Simulation summary

1. rock-salt EuSe [Fm-3m]: PBEsol volume of the unit cell (8 atoms) 213.2 Å³, volume per atom 26.65 Å³
2. CaMg₆Y [P4/mmm]: PET-MAD-S 1.6 (machine-learned potential) volume of the unit cell (Z = 1) 210.4 Å³
3. BeTe [F-43m]: PBE volume of the unit cell 181.9 Å³, number of atoms in the cell 8
4. GeO₅W [Pm]: MACE-MPA-0 (machine-learned potential) volume of the unit cell 167.8 Å³, number of atoms in the cell 14, volume per atom 11.99 Å³